First-principles data

We ran MS2 on hcp Hf (P63/mmc) and found that its cell volume V is 43.10 Å³ and its number of atoms in the cell is 2.
When Ca3ZnO4 (Pm-3m) is calculated with LDA, the cell volume V is 98.60 Å³ and the number of atoms in the cell is 8.